First-principles data

When GeO6TeZn in P312 is calculated with r2SCAN meta-GGA, the isochoric heat capacity CV at T = 50 K is 21.6 J/(mol K), the isochoric heat capacity CV at T = 100 K is 57.6 J/(mol K), the isochoric heat capacity CV at T = 200 K is 120.6 J/(mol K), the isochoric heat capacity CV at T = 298 K is 160.2 J/(mol K), the isochoric heat capacity CV at T = 600 K is 204.3 J/(mol K) and the isochoric heat capacity CV at T = 1000 K is 216.9 J/(mol K).
We ran r2SCAN meta-GGA on ScRuSi in P-62m and found that its isochoric heat capacity CV at T = 50 K is 8.7 J/(mol K), its isochoric heat capacity CV at T = 100 K is 31.8 J/(mol K), its isochoric heat capacity CV at T = 200 K is 56.7 J/(mol K), its isochoric heat capacity CV at T = 298 K is 65.4 J/(mol K), its isochoric heat capacity CV at T = 600 K is 72.3 J/(mol K) and its isochoric heat capacity CV at T = 1000 K is 73.8 J/(mol K).
We ran r2SCAN meta-GGA on lithium aluminum nitride (Li3AlN2) in Ia-3 and found that its isochoric heat capacity CV at T = 50 K is 1.8 J/(mol K), its isochoric heat capacity CV at T = 100 K is 17.4 J/(mol K), its isochoric heat capacity CV at T = 200 K is 65.4 J/(mol K), its isochoric heat capacity CV at T = 298 K is 97.8 J/(mol K), its isochoric heat capacity CV at T = 600 K is 133.2 J/(mol K) and its isochoric heat capacity CV at T = 1000 K is 143.4 J/(mol K).
We ran r2SCAN meta-GGA on tetragonal BaNi2As2 in I4/mmm and found that its isochoric heat capacity CV at T = 50 K is 49.5 J/(mol K), its isochoric heat capacity CV at T = 100 K is 87.5 J/(mol K), its isochoric heat capacity CV at T = 200 K is 112.5 J/(mol K), its isochoric heat capacity CV at T = 298 K is 119.0 J/(mol K), its isochoric heat capacity CV at T = 600 K is 123.0 J/(mol K) and its isochoric heat capacity CV at T = 1000 K is 124.0 J/(mol K).